tetragonal SrAuPtSi$_{2}$ [No. 119]
functional: r²SCAN+SOC
conventional cell volume (Z = 2): 190.4 Å³

orthorhombic SiGe [No. 51]
functional: GFN1-xTB (tight binding)
unit cell volume: 92.40 Å³
number of formula units Z: 2

tetragonal Ca$_{3}$LaFe$_{4}$C$_{4}$ [No. 107]
functional: PET-OMat-S (machine-learned potential)
cell volume: 398.1 Å³
number of formula units Z: 2

orthorhombic MoAl$_{2}$ [No. 63]
functional: PET-MAD-S 1.6 (machine-learned potential)
unit cell volume: 180.3 Å³
number of atoms in the cell: 12
volume per atom: 15.03 Å³

monoclinic Na$_{5}$HBr$_{3}$F [No. 8]
functional: PBEsol+D3(BJ)
volume of the conventional unit cell (Z = 2): 403.3 Å³
volume per atom: 20.17 Å³

tetragonal K$_{2}$Tc$_{2}$F$_{11}$ [No. 139]
functional: r2SCAN meta-GGA
volume of the conventional unit cell: 540.0 Å³
number of formula units Z: 2

rhombohedral GeSi$_{6}$ [No. 160]
functional: GFN1-xTB (tight binding)
conventional cell volume (hexagonal axes, Z = 6): 935.8 Å³

orthorhombic RbZn$_{2}$Sb$_{2}$ [No. 62]
functional: r2SCAN meta-GGA
unit cell volume: 564.8 Å³
number of atoms in the cell: 20

hexagonal TiVIr$_{6}$ [No. 187]
functional: DFT (PBEsol)
cell volume: 110.8 Å³
number of formula units Z: 1

hexagonal tungsten diselenide [No. 187]
functional: GFN1-xTB (tight binding)
remark: doubtful: it relaxed to a cell whose proportions differ from the given one's by over 8%
volume of the unit cell: 61.64 Å³
number of atoms in the cell: 3

tetragonal Nb$_{4}$CrSi$_{3}$ [No. 140]
functional: DFT (PBEsol)
conventional cell volume: 473.3 Å³
number of formula units Z: 4

monoclinic Zr$_{4}$HfMoN$_{6}$ [No. 12]
functional: r2SCAN meta-GGA
unit cell volume (24 atoms): 322.5 Å³
volume per atom: 13.44 Å³

rhombohedral CAl$_{4}$Cl$_{6}$O [No. 160]
functional: SevenNet-0+D3(BJ) (machine-learned potential)
unit-cell volume (hexagonal axes, 36 atoms): 913.7 Å³

Sr2TaMoO6 [P21/c]
functional: r²SCAN+U
unit cell volume: 262.6 Å³
number of atoms in the cell: 20

orthorhombic K$_{2}$Na$_{2}$TiTe$_{4}$ [No. 21]
functional: HSE06 hybrid DFT
conventional cell volume: 754.8 Å³
number of formula units Z: 2

GdRu3B2 [P6/mmm]
functional: r2SCAN meta-GGA
unit cell volume (6 atoms): 78.96 Å³
volume per atom: 13.16 Å³